Q: What does r2SCAN give for a dilute Si solute in cubic Ti3Sb (space group Pm-3n) (remark: it replaces Sb)?
A: The heat of solution ΔH_sol at the solubility limit is 0.59 eV and the solute-induced volume change is -7.8 Å³ per solute atom.